DFT results

r2SCAN run on Mn4IrPt2Ga (I-4m2) finished: net moment per formula unit = 0.00 μB
MS0 run on TlFeH6 (R-3) (remark: not the ground state) finished: total spin moment = 1.00 μB per formula unit
r²SCAN+U run on titanite-type MnSi₂O₅ finished: net magnetic moment = 0.00 μB per formula unit
r2SCAN run on Cs3CdBr5 (I4/mcm) finished: magnetic moment = 0.00 μB per formula unit
PBEsol run on Ge3 Mn1 S1 Se3 (R3m) (remark: another spin order may be lower) finished: total magnetic moment per formula unit = 5.00 μB
r²SCAN+U run on BaCo(SeO4)2 (R-3) finished: net moment = 3.0 μB per formula unit
HSE06+D3 run on K1 Nb1 O6 Pb1 Tc1 (F4̄3m) finished: total spin moment per formula unit = 0.00 μB
PBEsol run on Cd1 Fe4 Mn2 Pb1 (R3̄m) (remark: another spin order may be lower) finished: magnetic moment = 14.60 μB/formula unit
r²SCAN+rVV10 run on B4 Co1 Fe4 Ni1 (C2/m) (remark: another spin order may be lower) finished: total spin moment = 11.65 μB/formula unit
HSE06 run on BeB2S4 (I-4) finished: magnetic moment = 0.00 μB/formula unit
SCAN run on Cl1 Fe1 Na1 O6 (P312) (remark: another spin order may be lower) finished: magnetic moment = 2.00 μB per formula unit
r2SCAN run on In1 Nb10 O40 Re1 Sr8 Tl4 (P4/m) finished: magnetic moment per formula unit = 0.00 μB
r2SCAN run on Li3Tl7 (P63mc) finished: net magnetic moment = 0.00 μB per formula unit
r2SCAN run on Hf2 Ni1 (I4/mcm) finished: net magnetic moment = 0.00 μB/formula unit
r2SCAN run on LuCuSe2 (P-421m) finished: total magnetic moment = 0.00 μB/formula unit
HSE06 run on Ag1 In1 O7 V2 (C2) finished: net magnetic moment = 0.00 μB/formula unit